Crystal, Symmetry, measured, Method, Enthalpy of formation [eV per atom]
GaPtRuSc, #216, -, DFT (r2SCAN), -0.86
FeCeH5, #71, -, DFT (r2SCAN), -0.35
Au2TiIn, Fm-3m, -, DFT (r2SCAN), -0.34
IrLaAs, #109, -, DFT (PBEsol), -1.01
Ba4Ti4O11, P4/mmm, -, DFT (r2SCAN), -3.28
Ag3K2RbSb2, #166, -, DFT (PBEsol), -0.32
magnetite (Fe3O4), Fd-3m, "formation enthalpy -1120.9 kJ/mol (magnetite, 298.15 K)", DFT (r2SCAN), -1.64
Ga2Ni4Pr3, #12, -, DFT (r2SCAN), -0.47
BaSe3, Aea2, -, PET-OMAD-S (machine-learned potential), -1.00
Hg3Pd4Ta2, #12, -, PET-OMAD-S (machine-learned potential), -0.16
SnCuLa3Se7, #173, -, r²SCAN+rVV10, -1.65
ZrB3, Pmma, -, DFT (r2SCAN), -0.74